Simulation summary

Calculations on Ir3PrB2 [P6/mmm, hexagonal] with r²SCAN yield a density of states at the Fermi energy including spin-orbit interaction of 0.41 per eV per atom.

With r2SCAN+D3(BJ), we obtain for CsAgS3 [C2/c] an enthalpy of formation of -0.61 eV/atom.

With HSE, we obtain for MnCuSr3O6 [C2/c, monoclinic] an optical dielectric constant of 4.25, an optical refractive index of 2.06, a Δn of 0.201, a below-gap reflectance of 0.120 and an electronic polarisability of 18.0 Å³ per formula unit.

With r²SCAN, we obtain for Ti3Sn2O10 [Cmm2] a V/N of 11.1 Å³ per atom.

With GGA-PBEsol, we obtain for SrAl2O4 [C2] a frequency of the lowest Γ-point optical mode (negative values denote imaginary frequencies) of 65.59 1/cm, a mean electronic dielectric constant ε∞ of 2.960 and a n∞ (orientational average) of 1.720. Measurements on SrAl2O4 (P21) find a refractive index of 1.649 (at 589 nm, least principal value).

With r²SCAN, we obtain for Ag3RuSc2 [P4/mmm, tetragonal] a ⟨q_Bader⟩(Sc) of 1.53 e, a ⟨q_Bader⟩(Ru) of -1.82 e and a ⟨q_Bader⟩(Ag) of -0.41 e.

With r²SCAN, we obtain for ZnCdMg2S4 [I-42m, tetragonal] (remark: signs depend on the cell's orientation) an ionic Pockels tensor component r63^ion of 0.37 pm/V and an ionic Pockels tensor component r41^ion of 0.14 pm/V.

With r²SCAN, we obtain for orthorhombic inverse perovskite Ca3GeO [Pnma, orthorhombic] a Frohlich constant for electrons of 0.369, a polaronic binding energy of a conduction electron of 11 meV, a hole Fröhlich coupling constant of 0.375 and a binding energy of the hole polaron of 11 meV.